Cs(NH3)NH2 (space group No. 62), P_{N} defect, equilibrated with the material's decomposition phases, lattice site 4c (0.14, 0.25, 0.38)
functional: r2SCAN with HSE06 band edges
formation energy with the Fermi level at midgap: 0.55 eV

KLaS2 (potassium lanthanum sulfide) (space group No. 166), Mg_{La} defect, defect formation energy minimized over growth conditions
functional: r2SCAN+rVV10 with HSE06 band edges
formation energy with the Fermi level at midgap: 0.77 eV

calcium zinc arsenide CaZn2As2 (space group No. 164), C_{As} defect, defect formation energy minimized over growth conditions
functional: r2SCAN with HSE06 band edges
formation energy with the Fermi level at midgap: 2.02 eV

SrBi6O4(PO4)4 (space group No. 2), V_{O} defect, Wyckoff 2i, x = 0.32, y = 0.91, z = 0.9, growth conditions giving the defect its lowest formation energy
functional: r2SCAN with HSE06 band edges
remark: further charges may be stable
formation energy with the Fermi level at midgap: 1.06 eV

tetragonal lead(II) tellurite, F_{O} defect, 4a (0.12, 0.48, 0.6), allowed μi giving the lowest defect ΔHf
functional: r2SCAN with HSE06 band edges
formation energy with the Fermi level at midgap: 0.10 eV

alpha-PbO2-type germanium(IV) oxide (space group No. 60), H_{i} defect, defect formation energy minimized over growth conditions
functional: r2SCAN with HSE06 band edges
formation energy with the Fermi level at midgap: -0.10 eV

Ag2ZnSiSe4 (space group I-4), Ag vacancy, site 2c at 0 0.5 0.25, in the growth that favours it most
functional: r2SCAN with HSE06 band edges
formation energy with the Fermi level at midgap: -0.04 eV

8H-ZnS (space group P63mc), Zn on S's site, site 2b at 1/3 2/3 0.22, in the growth that favours it most
functional: r2SCAN with HSE06 band edges
formation energy with the Fermi level at midgap: 2.84 eV

HgInAsSe (space group No. 160), La_{Hg} defect, defect formation energy minimized over growth conditions
functional: r2SCAN+rVV10 with HSE06 band edges
formation energy with the Fermi level at midgap: 1.35 eV

bismuth indium telluride BiInTe2 (space group No. 160), F_{Te} defect, 3a (0, 0, 0.59), allowed μi giving the lowest defect ΔHf
functional: r2SCAN+rVV10 with HSE06 band edges
remark: The perfect crystal gains by a distortion that a defect or a carrier set off in another calculation, so it is probably unstable at 0 K, and these numbers are for the undistorted form
formation energy with the Fermi level at midgap: 0.65 eV

gallium aluminum arsenide GaAl3As4 (space group No. 215), As_{Al} defect, defect formation energy minimized over growth conditions
functional: r2SCAN with HSE06 band edges
formation energy with the Fermi level at midgap: 1.48 eV

La2Ag2O2TeSe (space group No. 99), Sr_{Ag} defect, defect formation energy minimized over growth conditions
functional: r2SCAN with HSE06 band edges
remark: further charges may be stable
formation energy with the Fermi level at midgap: 2.59 eV

pyrite-type CdS2 (space group No. 205), Se_{S} defect, defect formation energy minimized over growth conditions
functional: r2SCAN with HSE06 band edges
remark: further charges may be stable
formation energy with the Fermi level at midgap: 0.14 eV

Mo2Se3S (space group No. 156), N_{S} defect, defect formation energy minimized over growth conditions
functional: r2SCAN+rVV10 with HSE06 band edges
formation energy with the Fermi level at midgap: 1.38 eV

2H-moly disulfide (space group No. 194), Mg_{i} defect, defect formation energy minimized over growth conditions
functional: r2SCAN+rVV10 with HSE06 band edges
remark: further charges may be stable
formation energy with the Fermi level at midgap: 1.71 eV

AgGa2AsSe2 (space group I-4m2), Ni on Ga's site, in the growth that favours it most
functional: r2SCAN+rVV10 with HSE06 band edges
formation energy with the Fermi level at midgap: 1.27 eV

La2O2Te (lanthanum oxytelluride) (space group No. 139), Cl_{O} defect, defect formation energy minimized over growth conditions
functional: r2SCAN with HSE06 band edges
remark: further charges may be stable
formation energy with the Fermi level at midgap: 1.25 eV

Li2ScIO6 (space group No. 146), H_{i} defect, chemical potentials set by the host's decomposition products
functional: r2SCAN with HSE06 band edges
formation energy with the Fermi level at midgap: 0.81 eV

Ag2HgSnTe2S2 (space group No. 5), V_{Te} defect, defect formation energy minimized over growth conditions
functional: r2SCAN+rVV10 with HSE06 band edges
remark: further charges may be stable
formation energy with the Fermi level at midgap: 1.11 eV

NaS2 (space group I-42d), Cl on S's site, site 16e at 0.03 0.25 0.3, in the growth that favours it most
functional: r2SCAN with HSE06 band edges
remark: further charges may be stable
formation energy with the Fermi level at midgap: 0.66 eV

Si(CN2)2 (space group Pn-3m), N vacancy, in equilibrium with the phases into which the crystal would decompose
functional: r2SCAN with HSE06 band edges
remark: The perfect crystal gains by a distortion that a defect or a carrier set off in another calculation, so it is probably unstable at 0 K, and these numbers are for the undistorted form; From another starting structure this defect rearranged the whole cell, so a lower form exists, its energies are upper limits, and its levels may be wrong
formation energy with the Fermi level at midgap: 2.76 eV

Ba2MgBi2 intermetallic (space group No. 36), Eu_{Ba} defect, 4a (0, 0.03, 0), allowed μi giving the lowest defect ΔHf
functional: r2SCAN+rVV10 with HSE06 band edges
remark: further charges may be stable
formation energy with the Fermi level at midgap: 0.05 eV

SrGa2O4 (strontium gallate) (space group No. 4), V_{Ga} defect, 2a (0.29, 0.33, 0.81), allowed μi giving the lowest defect ΔHf
functional: r2SCAN with HSE06 band edges
formation energy with the Fermi level at midgap: 4.66 eV

HfS2 (hafnium(IV) sulfide) (space group No. 166), Cl_{S} defect, defect formation energy minimized over growth conditions
functional: r2SCAN+rVV10 with HSE06 band edges
formation energy with the Fermi level at midgap: -0.57 eV

CdGaSbSe (space group No. 160), Si_{Ga} defect, defect formation energy minimized over growth conditions
functional: r2SCAN+rVV10 with HSE06 band edges
formation energy with the Fermi level at midgap: 0.58 eV

potassium silver oxide KAgO (space group No. 139), V_{O} defect, defect formation energy minimized over growth conditions
functional: r2SCAN with HSE06 band edges
remark: further charges may be stable
formation energy with the Fermi level at midgap: 1.45 eV

indium gallium oxide InGa7O12 (space group No. 2), V_{O} defect, Wyckoff 2i, x = 0.06, y = 0.27, z = 0.04, growth conditions giving the defect its lowest formation energy
functional: r2SCAN with HSE06 band edges
remark: further charges may be stable
formation energy with the Fermi level at midgap: 0.15 eV

DyBi2O4I (space group No. 123), Mg_{Dy} defect, defect formation energy minimized over growth conditions
functional: r2SCAN with HSE06 band edges
formation energy with the Fermi level at midgap: 1.42 eV

bismuth aluminum oxide Bi2Al4O9 (space group No. 55), Mg_{Al} defect, crystallographic site 4e at (0, 0, 0.26), synthesis conditions most favoring the defect
functional: r2SCAN with HSE06 band edges
remark: further charges may be stable
formation energy with the Fermi level at midgap: 0.48 eV

strontium indium tantalum oxide Sr2InTaO6 (space group No. 12), N_{O} defect, 8j site at (0.04, 0.26, 0.3), most favorable growth conditions for the defect
functional: r2SCAN with HSE06 band edges
remark: further charges may be stable
formation energy with the Fermi level at midgap: 1.95 eV

Y2(CN2)3 (yttrium cyanamide) (space group No. 12), N_{i} defect, chemical potentials set by the host's decomposition products
functional: r2SCAN with HSE06 band edges
remark: further charges may be stable
formation energy with the Fermi level at midgap: 4.09 eV

β-Ga2Se3 (space group Cc), Mg on Ga's site, site 4a at 0 0.09 0, in the growth that favours it most
functional: r2SCAN with HSE06 band edges
remark: further charges may be stable
formation energy with the Fermi level at midgap: 0.33 eV